First-principles data

At the r²SCAN level, PdPt3S4 (P42/m) shows a unit-cell volume (Z = 2) of 274.6 Å³ and a volume per atom of 17.16 Å³.
At the r²SCAN level, Sr3TiIrO7 (I4mm, tetragonal) shows a cell volume of 313.4 Å³, a number of formula units Z of 2 and a volume per atom of 13.06 Å³.
According to r²SCAN, Zr6C5O (C2/m, monoclinic) has a unit cell volume of 310.1 Å³, a number of atoms in the cell of 24 and a volume per atom of 12.92 Å³.
At the GGA-PBE level, ZrTiN (Pmn21, orthorhombic) shows a unit-cell volume (6 atoms) of 85.93 Å³.
At the r2SCAN+rVV10 level, spinel-type K2Hg(CN)4 shows a cell volume V of 2055 Å³ and a number of atoms in the cell of 88.
At the GFN1-xTB (tight binding) level, TaW3S8 (Pmm2, orthorhombic) shows a volume of the conventional unit cell (12 atoms) of 202.1 Å³ and a volume per atom of 16.84 Å³.
According to r²SCAN, ordered Fe3In0.5Ga0.5Sn (R3m, rhombohedral) has a volume of the unit cell (hexagonal axes, 30 atoms) of 475.2 Å³ and a volume per atom of 15.84 Å³.
According to MACE-MPA-0 (machine-learned potential), HfTiO4 (P21/m) has a volume of the conventional unit cell of 142.6 Å³ and a number of atoms in the cell of 12.